- InEr₃O in Pm3̄m, cubic: MACE-MPA-0 (machine-learned potential) unit cell volume (5 atoms) 109.0 Å³, volume per atom 21.80 Å³
- Zn₇W in Fm3̄m, cubic: DFT-r2SCAN unit cell volume 457.6 Å³, number of formula units Z 4
- NaC in I41/acd: DFT-r2SCAN unit cell volume (Z = 16) 562.9 Å³
- AuRhP₂O₈ in C2/m, monoclinic: DFT-PBEsol unit cell volume (Z = 2) 288.4 Å³, volume per atom 12.02 Å³
- Pb₂CaI₆ in P3̄1m, trigonal: r2SCAN+rVV10 unit cell volume 376.0 Å³, number of formula units Z 1
- Cu4HgIn in F-43m: DFT-r2SCAN unit cell volume (24 atoms) 351.4 Å³
- Cd₈Sb₂Te₅ in C2/c, monoclinic: r2SCAN+rVV10 unit cell volume (Z = 4) 1984 Å³
- In in Cmce: PET-MAD-S 1.6 (machine-learned potential) unit cell volume (8 atoms) 229.4 Å³
- SnIn₂Au₂Sb in R3m, rhombohedral: DFT-HSE06 unit cell volume (hexagonal axes, 18 atoms) 447.0 Å³, volume per atom 24.83 Å³
- calcite-type SrCO₃ in R3̄c, rhombohedral: DFT-r2SCAN unit cell volume (hexagonal axes, Z = 6) 432.3 Å³, volume per atom 14.41 Å³
- CuV₂ZrN in P4/mmm, tetragonal: r2SCAN+SOC unit cell volume 67.09 Å³, number of formula units Z 1, volume per atom 13.42 Å³
- Al₂Ca₃O₆ in R3, rhombohedral: DFT-HSE06 unit cell volume (hexagonal axes, 99 atoms) 1370 Å³